Calculated properties

compound & space group & theory & reflectivity at 450 nm [%] & reflectivity at 550 nm [%] & reflectivity at 633 nm [%] & reflectivity at 650 nm [%] \\
\hline
UIrPt4 & F-43m & r2SCAN meta-GGA & 62 & 65 & 64 & 64 \\
SrPdH$_{3}$ & No. 221 & r2SCAN meta-GGA & 15 & 13 & 86 & 87 \\
HfNbAs & No. 62 & r2SCAN meta-GGA & 49 & 53 & 53 & 53 \\
HfAuZn$_{2}$ & No. 216 & r2SCAN meta-GGA & 42 & 47 & 56 & 58 \\